| compound | space group | case | theory | result |
|---|---|---|---|---|
| Mo₃Fe₂AgO₁₂ | P1̄ | - | r2SCAN+U | elastic constant (C44) 20.1 GPa; elastic constant (C55) 20.9 GPa; elastic constant (C66) 16.2 GPa; elastic constant (C14) -1.3 GPa; elastic constant (C15) -12.3 GPa; elastic constant (C16) -0.1 GPa |
| SnPbTe₂ | R3̄m | lead vacancy | r2SCAN+rVV10 with HSE06 band edges | transition level above valence band (0/-1) 0.00 eV; transition level below conduction band (0/-1) 0.66 eV; transition level above valence band (-1/-2) 0.00 eV; transition level below conduction band (-1/-2) 0.65 eV |
| Mo₂W | Cmcm | - | r²SCAN | absorption of a small sphere in water (400 to 700 nm) 9.2 μm²/μm³; absorption of a small sphere in water (700 to 1350 nm) 4.9 μm²/μm³ |
| Co₄ScLaB₄ | P4/mmm | - | r²SCAN | plasma frequency 2.90 eV; rms Fermi velocity 3.50 ×10⁵ m/s; resistivity times mean free path 22.1 ×10⁻¹⁶ Ω m²; lowest plasma frequency 2.79 eV; highest plasma frequency 3.11 eV; resistivity times mean free path along best axis 20.4 ×10⁻¹⁶ Ω m² |
| rhombohedral TiBaO₃ | - | mobile electrons | PBEsol on HSE06 bands+SOC | conductivity mass at 300 K 1.7 m_e; density of states mass of all valleys at 300 K 3.4 m_e; effective density of states at 300 K 16 ×10¹⁹ per cm³; modelled Seebeck coefficient at 1e18 per cm3 at 300 K -600 μV/K; electronic permittivity 4.90; static permittivity 41.6 |
| Y4Rh5In | P4/mmm | - | r²SCAN | plasma frequency 3.43 eV; rms Fermi velocity 4.74 ×10⁵ m/s; resistivity times mean free path 22.2 ×10⁻¹⁶ Ω m²; lowest plasma frequency 3.38 eV; highest plasma frequency 3.53 eV; resistivity times mean free path along best axis 21.1 ×10⁻¹⁶ Ω m² |
| In₂AuTe | Pmn2₁ | - | r2SCAN+rVV10 | field gradient Vzz (Te) -8.80 ×10²¹ V/m²; field gradient's asymmetry (Te) 0.84 |
| Sc₂CaTe₄ | P2/m | - | Boltzmann equation in r2SCAN+rVV10 | share of the lattice thermal conductivity that is tunnelling between modes at 300 K by the Boltzmann equation in r2SCAN 3.06 %; ratio of the best direction's lattice thermal conductivity to the worst's at 300 K by the Boltzmann equation in r2SCAN 2.09; lattice thermal conductivity in its worst direction at 300 K by the Boltzmann equation in r2SCAN 2.77 W/(m K); mean width of the phonons, as a share of their frequency, at 300 K by the Boltzmann equation in r2SCAN 1.61 %; mean lattice thermal conductivity at 300 K by the Boltzmann equation in r2SCAN 4.46 W/(m K) |